Crystal; Space group; System; Functional; Computed Eg [eV]; observed
Ca2PdCl8; C2/m, #12; -; r2SCAN+rVV10; 1.33; -
ordered AlAs0.2Sb0.8; R3m, #160; -; HSE06; 1.09; -
zincblende zinc selenide; -; -; GW (G₀W₀@HSE06); 3.00; band gap = 2.7 eV (bulk)
Cs2RuCl5F; I4mm, #107; -; HSE06; 2.05; -
hexagonal indium nitride; -; -; PBEsol+D3(BJ); 0.00; band gap = 0.7 eV (300 K, direct)
BaAmF5; C2/c, #15; -; HSE06; 3.79; -
Ba2ScF8; C2/m; -; HSE06; 2.05; -
TaNb3C4; I4/mmm; -; PBEsol+DMFT; 0.00; -
ordered LiMg0.5Zn0.5N(11-20) surface; R3m, #160; 6.9 Å film; HSE06; 1.74; -
C2H5FeN2O3S; C2/c, #15; -; HSE06; 3.19; -
Sr3AlO4F; I4/mcm; -; r2SCAN+D3(BJ)-ATM; 5.14; -
SbS; P-3m1; -0.5% biaxial strain in the (0001) plane; r2SCAN+D3(BJ); 0.00; -
YWN3; Pm, #6; -; B1WC; 1.92; -
Fe2PdAg; P4/nmm; -; r2SCAN; 0.00; -
MgIrB; P6222; -; r2SCAN; 0.00; -
Mg3IrPd2; P4/mmm, #123; -; r2SCAN; 0.00; -